Calculated properties

Pnma NiSi(111) on I4/mmm KAgO(110) | r2SCAN+rVV10 (remark: this method failed a lab check: work of separation) | ideal work of separation (W_sep): 1.11 J m⁻²
Tl3BO3 (P63/m) | r²SCAN | compression modulus: 26 GPa